Calculated properties

orthorhombic PbGe2Se3 in Immm, no. 71 | r2SCAN | cell volume V (12 atoms): 296.5 Å³ | volume per atom: 24.71 Å³
orthorhombic WV3O8 in Cmmm, no. 65 | PBEsol | cell volume V (Z = 2): 242.0 Å³
cubic Ca4Au4BiSb3 in P-43m, no. 215 | PBEsol | cell volume V (12 atoms): 305.9 Å³ | volume per atom: 25.50 Å³
cubic indium monobismuthide (InBi) in Fm-3m, no. 225 | r2SCAN+rVV10 | cell volume V: 240.6 Å³ | number of formula units Z: 4
monoclinic Rh4GeAs3 in Pm, no. 6 | r2SCAN | cell volume V: 123.4 Å³ | number of formula units Z: 1
orthorhombic Pb2UO5 in Pbca, no. 61 | HSE06+D3 | cell volume V: 1060 Å³ | number of formula units Z: 8
monoclinic W3Al2Si4 in C2, no. 5 | PBEsol | cell volume V: 249.0 Å³ | number of formula units Z: 2
orthorhombic Eu2RhIrSn4 in Amm2, no. 38 | r2SCAN | cell volume V: 370.9 Å³ | number of formula units Z: 2 | volume per atom: 23.18 Å³
monoclinic NaSiVO5 in C2/c, no. 15 | PBE+U | cell volume V (32 atoms): 365.4 Å³ | volume per atom: 11.42 Å³
orthorhombic ordered In0.5Ga0.25Al0.25Sb in Amm2, no. 38 | r2SCAN | cell volume V: 512.8 Å³ | number of atoms in the cell: 16
orthorhombic ordered WGe0.5Si0.5O4 in Cmm2, no. 35 | PET-OMat-S (machine-learned potential) | cell volume V (24 atoms): 253.2 Å³
tetragonal barium aluminum sulfide (BaAl2S4) in I422, no. 97 | r2SCAN | cell volume V (Z = 2): 360.5 Å³
rhombohedral Ca2Zn3O5 in R3m, no. 160 | LDA | cell volume V (hexagonal axes, Z = 3): 404.3 Å³
tetragonal Ge3Si2C in I-4m2, no. 119 | r2SCAN | cell volume V (Z = 2): 216.1 Å³ | volume per atom: 18.00 Å³
Mg4Te5O3 in R3 | rMS-RPBEl | cell volume V (hexagonal axes): 745.9 Å³ | number of formula units Z: 3
orthorhombic Rb2PdF3Cl in Amm2, no. 38 | SevenNet-0 (machine-learned potential) | cell volume V (14 atoms): 335.2 Å³
cubic germanium(II) telluride | SevenNet-l3i5 (machine-learned potential) | cell volume V: 217.3 Å³ | number of formula units Z: 4
tetragonal PaOs2 in I-42d, no. 122 | r2SCAN | cell volume V: 214.1 Å³ | number of atoms in the cell: 12 | volume per atom: 17.84 Å³
monoclinic Bi2Sb2Se3STe2 in Cm, no. 8 | PET-OMAD-S+D3(BJ) (machine-learned potential) | cell volume V: 1072 Å³ | number of formula units Z: 4
rhombohedral Rb2BaCr3F12 in R-3m, no. 166 | r2SCAN+U | cell volume V (hexagonal axes): 865.1 Å³ | number of formula units Z: 3 | volume per atom: 16.02 Å³
orthorhombic Mn3ReAu4Ga8 in Fmm2, no. 42 | MACE-MPA-0 (machine-learned potential) | cell volume V (Z = 4): 1046 Å³
tetragonal Mn3Co3Pt2 in P4mm, no. 99 | PBE (remark: not the ground state) | cell volume V (8 atoms): 106.9 Å³
orthorhombic CaLaNi2Si4 in Amm2, no. 38 | PBEsol | cell volume V: 271.6 Å³ | number of formula units Z: 2
trigonal ordered InP0.25As0.25Sb0.5 in P3m1, no. 156 | r2SCAN | cell volume V: 248.6 Å³ | number of atoms in the cell: 8
orthorhombic Au4AgGa in Cmmm, no. 65 | MACE-MPA-0 (machine-learned potential) | cell volume V (Z = 2): 213.1 Å³
monoclinic sodium triniobate (NaNb3O8) in C2/c, no. 15 | r2SCAN | cell volume V (48 atoms): 587.0 Å³
monoclinic Y6C2N in C2/m, no. 12 | LDA | cell volume V (18 atoms): 376.4 Å³ | volume per atom: 20.91 Å³
NaCuO in I4/mmm | r2SCAN | cell volume V (24 atoms): 356.9 Å³ | volume per atom: 14.87 Å³
trigonal Pb2CdI6 in P-31m, no. 162 | HSE06+D3 | cell volume V (Z = 1): 379.7 Å³
trigonal Ca2Au2AsP in P3m1, no. 156 | CAM-B3LYP | cell volume V: 131.3 Å³ | number of formula units Z: 1 | volume per atom: 21.88 Å³
EuPdTl2 in Cmcm | r2SCAN | cell volume V: 398.7 Å³ | number of atoms in the cell: 16
hexagonal MgNi3Sn2 in P6/mmm, no. 191 | r2SCAN | cell volume V (6 atoms): 100.3 Å³ | volume per atom: 16.72 Å³